Computed values

formula  symmetry  case  method  remark  net spin moment [μB/atom]
Sc2Co4Ga3 intermetallic  C2/m  -  r2SCAN  -  0.00
AgUF6 (silver uranium fluoride)  R-3  -  r²SCAN+U  -  0.12
Sc3Au4Zn2 intermetallic  Amm2  -  r2SCAN  -  0.00
Y2MnFeO6 (yttrium manganese iron oxide)  P21/c  -  r²SCAN+U  -  0.00
SrPdPuS3 (strontium palladium plutonium sulfide)  P21/m  -  r2SCAN  -  0.75
Li60 O60 P1 Ta11  C2/m  -  r2SCAN  -  0.00
Ca1 Fe1 Nb1 O6 Sr1  Cc  -  r2SCAN  -  0.00
Ti6VSb  Amm2  -  r2SCAN  -  0.00
LiMgIrO4 (lithium magnesium iridium oxide)  Imma  -  r2SCAN  -  0.00
AuSn2  Pbca  -  r2SCAN  -  0.00
Ag2 As1 Cu1 S4  I-4  -  r²SCAN+rVV10  -  0.00
Ti4MoPd3 intermetallic  P4/mmm  -  r2SCAN  -  0.00
Y3Ni  Pnma  -  r2SCAN  -  0.18
CrPd2Ag intermetallic  P4/mmm  at 16 GPa  HSE06  -  0.96
Sr4Nb3O10 (strontium niobium oxide)  I4/mmm  -  r²SCAN+rVV10  -  0.00
chondrodite Mg5Si2O8F2  -  -  r2SCAN  -  0.00
Ba2 Ca1 F14 Rh1 V2  C2/c  -  r²SCAN+U  the magnetic order is undecided  0.25
Sr6Bi3O2 (strontium bismuth oxide)  I4/mmm  -  r²SCAN+rVV10  -  0.00
Br4 I2 K2 Nb1  C2/m  -  r²SCAN+rVV10  -  0.00
ordered Ge0.5Si0.5S2  I-4  -  r2SCAN  -  0.00
LuCoC2 (lutetium cobalt carbide)  Amm2  -  r²SCAN+D4  -  0.00
Ba1 Na2 O6 Si2  P21  -  r2SCAN  -  0.00
beta-FeSe  P4/nmm  -  r²SCAN+rVV10  -  0.00
Ta2Mo2O11 (tantalum molybdenum oxide)  R-3m  -  r²SCAN+D4  -  0.00
Sr3NiPtO6 (strontium nickel platinum oxide)  R-3c  -  r²SCAN+U  -  0.18
NdMo2O7 (neodymium molybdenum oxide)  Cmcm  -  r2SCAN  4f moments left out  0.00
La4O (lanthanum oxide)  Pm-3m  -  r²SCAN+rVV10  -  0.08
ZrTi3Mn4Fe4 intermetallic  R3m  -  r2SCAN  -  0.90
UPuRuPd intermetallic  F-43m  -  r2SCAN  -  0.00
GaCr3S5  P1  -  r2SCAN  -  0.33
arsenic pentafluoride  P63/mmc  -  rev-vdW-DF2  -  0.00
Ta5C3 (tantalum carbide)  P63/mmc  -  r2SCAN  -  0.00